Computed values

K2NiF4-type Ca2GeO4, -0.75% isotropic strain within the (001) plane / HSE06 hybrid DFT / strain perpendicular to the (001) plane: 0.535 %